Simulation summary

GFN1-xTB (tight binding) run on BeTe (beryllium telluride) [P-3m1] (remark: doubtful: it relaxed to a cell whose proportions differ from the given one's by over 8%) finished: unit cell volume (4 atoms) = 95.38 Å³, volume per atom = 23.84 Å³
GGA-PBEsol run on CaCl2 (calcium dichloride) [Fm-3m] finished: unit cell volume (12 atoms) = 290.6 Å³
r²SCAN run on CaNi2PH [Cmcm] finished: unit cell volume (20 atoms) = 242.4 Å³, volume per atom = 12.12 Å³
r²SCAN-L run on ordered Ag2AuTa0.5Nb0.5S4 [P-4m2] finished: unit cell volume = 444.3 Å³, number of atoms in the cell = 16, volume per atom = 27.77 Å³
HSE run on Hf4Ni4Si5Ge3 [Cm] finished: unit cell volume (32 atoms) = 472.4 Å³
GGA-PBEsol run on Ti3Mo5 [P4/mmm] finished: unit cell volume = 122.4 Å³, number of atoms in the cell = 8
PBEsol+U run on La2ZnTiO6 [R-3] finished: unit cell volume (hexagonal axes) = 354.8 Å³, number of atoms in the cell = 30
r²SCAN run on merwinite (tricalcium magnesium disilicate) finished: unit cell volume = 655.8 Å³, number of atoms in the cell = 56
GGA-PBEsol run on ordered Hf0.75Zr0.25C [Pm-3m] finished: unit cell volume (8 atoms) = 98.80 Å³
SCAN+rVV10 run on Ga5AlAs4Sb2 [Pmm2] finished: unit cell volume (12 atoms) = 293.6 Å³, volume per atom = 24.47 Å³
r²SCAN+U run on Ba2Sn3O8 [C2/m] finished: unit cell volume = 421.7 Å³, number of formula units Z = 2
optB86b-vdW run on LiPt4PdSb [P4/mmm] finished: unit cell volume (7 atoms) = 116.0 Å³